DFT results

Zn2GeTe4 (I-42m) / r²SCAN+rVV10 shifted to the HSE06 gap / refractive index perpendicular to the c axis at 589 nm 3.97 / refractive index for 589 nm light polarised parallel to the c-axis 3.73
indium sulfide bromide (P3m1, No. 156) / r²SCAN+rVV10 / electron effective mass in the ab plane 0.38 m_e / electron effective mass me* along the c direction 0.72 m_e
In₂GaBi (P4/mmm, No. 123) / r²SCAN+rVV10 / electron occupation of the 5s subshell per indium atom 1.4 / mean energy of the filled indium 5s states measured from the Fermi level -4.48 eV / electron occupation of the 5p subshell per indium atom 1.6 / mean energy of the filled indium 5p states measured from the Fermi level -3.87 eV / electron occupation of the 4s subshell per gallium atom 1.6 / mean energy of the filled gallium 4s states measured from the Fermi level -4.85 eV
MgGaMoO₄ (Imma, No. 74) / r²SCAN+U / electric field gradient Vzz at Mg 0.91 ×10²¹ V/m² / Mg quadrupolar asymmetry parameter ηQ 0.21 / absolute value of the nuclear quadrupole coupling constant of magnesium 4.40 MHz / max. NQR freq. (Mg) 1.31 MHz / electric field gradient Vzz at Ga 2.01 ×10²¹ V/m² / Ga quadrupolar asymmetry parameter ηQ 0.06
Dy₂Co(SO₄)₂(TeO₃)₂ (P1̄, No. 2) / HSE06 (remark: 4f moments left out) / size of the largest magnetic moment inside any cobalt atomic sphere 2.63 Bohr magnetons
MnOsSi4 (P4/mmm) / LDA / near-Fermi-level density of states (DOS, window half-width ≈ 0.4 eV) 0.389 states/eV per atom
Cu2HgSiTe2S2 (C2) / r²SCAN + spin-orbit coupling (remark: The undoped crystal's own electrons and holes change the coefficient by 10 μV/K or more up to 10¹⁸ per cm³ at 600 K and up to 10¹⁹ at 900 K, and the second set's often at heavier doping and lower temperature too. Those values, of which some even have their sign reversed, hang on the gap, and on giving electrons and holes the same relaxation time. r2SCAN usually makes a gap too narrow. HSE06 gives these bands a gap of 0.96 eV) / undoped Seebeck coefficient along the third-best conducting direction at 300 K -584 μV K⁻¹ / undoped Seebeck coefficient along the third-best conducting direction at 600 K -316 μV K⁻¹ / undoped Seebeck coefficient along the third-best conducting direction at 900 K -160 μV K⁻¹
Ba₂BiInS₅ (Cmc2₁, No. 36) / r²SCAN+rVV10 / Ps 28.0 μC cm⁻² / upper-bound estimate of the polarization reversal barrier Eb 117 meV per atom / polar double-well depth (upper bound) 117 meV per atom / upper bound on the ideal switching field 57.6 MV/cm / energy difference ΔE (non-polar reference minus polar structure) 117 meV per atom
SrAg2SnSe2S2 (C2), at 300 K / r²SCAN+rVV10 / median MFP of heat-carrying phonons 7.4 nm / median heat-carrier speed 1.5 km s⁻¹ / thermal-conductivity-weighted median phonon lifetime 4.8 ps
PtAu₃ (I4/mmm, No. 139) / r2SCAN / interband ε2 at 3 eV 9.9 / interband ε2 at 5 eV 4.9
Mg₄RhCu(100) slab (I422, No. 97), 9.5 Å thin film / rMS-RPBEl (remark: doubtful: it includes the strain energy of another functional's geometry) / surface energy 1.31 J m-2
IrPd3Ga4 (R3) / r2SCAN / electronic density of states at the Fermi level N(EF) 0.39 per eV per atom